Calculated properties

| Formula | Space group | Functional | Result |
|---|---|---|---|
| TaZrN | P4/nmm | PET-OMAD-S (machine-learned potential) | softest optical mode frequency at q = 0 (negative if unstable) 66.39 cm^-1; orientation-averaged linear thermal expansion coefficient α_L(300 K) 3.214 ppm/°C; Grüneisen constant γ at room temperature 0.583; C_p(300 K) 62.88 J/(mol K); absolute entropy at 298.15 K 86.07 J/(mol K) |
| CeTe2S | Cmcm | r²SCAN+rVV10 | E_above_hull 0.0 meV atom⁻¹; atomization energy per atom 4.51 eV/atom; density of states at the Fermi level 0.24 per eV per atom; band value of the electronic specific heat coefficient 2.28 mJ/(mol K²); density 6.31 g/cc; DFT+SOC formation energy -1.395 eV/atom |